DFT results

| Formula | Space group | System | Method | Result |
|---|---|---|---|---|
| Y2IrGe | P21/m | - | DFT (r2SCAN) | Y 4d partial density of states at the Fermi level per eV per Y atom 0.57; Ir 5d partial density of states at the Fermi level per eV per Ir atom 0.52; Ge 4s partial density of states at the Fermi level per eV per Ge atom 0.035; Ge 4p partial density of states at the Fermi level per eV per Ge atom 0.80 |
| Ta$_2$WC$_3$(110) surface | #139 | film 8.8 angstroms in thickness | r2SCAN+rVV10 | vacuum work function 3.85 eV |